DFT results

r2SCAN with HSE06 band edges predicts that a B atom occupying a N lattice site (B_N) in α-N4Si3 (space group P31c) (2a position (0, 0, 0.29), optimal growth conditions for forming this defect) has a formation energy with Fermi level in mid gap of 2.41 eV. r2SCAN with HSE06 band edges gives Si vacancy in Cd3SiO5 (space group P4/nmm) (in the growth that favours it most) (remark: further charges may be stable) a formation energy with Fermi level in mid gap of 4.84 eV. r2SCAN+rVV10 with HSE06 band edges predicts that Bi on Ag's site in AgBi2Se3Cl (space group P21/m) (in the growth that favours it most) (remark: further charges may be stable) has a formation energy with Fermi level in mid gap of 0.00 eV. r2SCAN+rVV10 with HSE06 band edges predicts that an As atom occupying a Se lattice site (As_Se) in Bi4P6Se18 (space group P-1) (Wyckoff 2i, x = 0.39, y = 0.83, z = 0.93, growth conditions giving the defect its lowest formation energy) has a formation energy with Fermi level in mid gap of 0.97 eV. r2SCAN with HSE06 band edges predicts that Li on Zn's site in YZn3N3 (space group P63/mmc) (site 4f at 1/3 2/3 0.63, in equilibrium with the phases into which the crystal would decompose) has a formation energy with Fermi level in mid gap of 0.31 eV. r2SCAN+rVV10 with HSE06 band edges predicts that an Y antisite on the Cu site (Y_Cu) in BaCuTe3Y (space group Cmcm) (in the growth environment that most promotes this defect) (remark: further charges may be stable) has a formation energy with Fermi level in mid gap of 2.37 eV. r2SCAN+rVV10 with HSE06 band edges predicts that C on As's site in chalcopyrite CdSnAs2 (space group I-42d) (in the growth that favours it most) has a formation energy with Fermi level in mid gap of 2.89 eV. r2SCAN with HSE06 band edges gives a C atom occupying a P lattice site (C_P) in As2LaP3 (space group P21/m) (Wyckoff position 4f (0.38, 0.59, 0.02), growth conditions most favorable for the defect) a formation energy with Fermi level in mid gap of 1.84 eV. r2SCAN with HSE06 band edges predicts that a Cl atom occupying a S lattice site (Cl_S) in CuS2Sc (space group P3m1) (1a position (0, 0, 0.62), optimal growth conditions for forming this defect) has a formation energy with Fermi level in mid gap of 0.76 eV. r2SCAN with HSE06 band edges predicts that a F atom occupying an O lattice site (F_O) in B2BiLuO6 (space group R-3) (in the growth environment that most promotes this defect) (remark: further charges may be stable) has a formation energy with Fermi level in mid gap of 1.51 eV. r2SCAN with HSE06 band edges predicts that a F atom occupying an O lattice site (F_O) in MgO6Sr2Te (space group C2/m) (8j site at (0.02, 0.26, 0.28), most favorable growth conditions for the defect) (remark: further charges may be stable) has a formation energy with Fermi level in mid gap of 0.68 eV. r2SCAN with HSE06 band edges gives the S self-interstitial (S_i) in FNdS (space group P4/nmm) (in the growth environment that most promotes this defect) a formation energy with Fermi level in mid gap of 3.15 eV. r2SCAN with HSE06 band edges predicts that a Zr atom occupying an Y lattice site (Zr_Y) in weberite-type O7TaY3 (space group C2221) (8c site at fractional coordinates (0.23, 0.27, 0.26), growth optimized for forming this defect) (remark: further charges may be stable) has a formation energy with Fermi level in mid gap of -0.89 eV. r2SCAN+rVV10 with HSE06 band edges predicts that the Cd vacancy (V_Cd) in Cd3Cl8Hg (space group R-3m) (in equilibrium with the competing phases the host would decompose into) has a formation energy with Fermi level in mid gap of 2.16 eV. r2SCAN with HSE06 band edges gives a N atom occupying a S lattice site (N_S) in cubic OSZr (in the growth environment that most promotes this defect) a formation energy with Fermi level in mid gap of 2.27 eV. r2SCAN+rVV10 with HSE06 band edges gives a Te antisite on the Zn site (Te_Zn) in BeTe4Zn3 (space group P-43m) (in the growth environment that most promotes this defect) a formation energy with Fermi level in mid gap of 2.08 eV.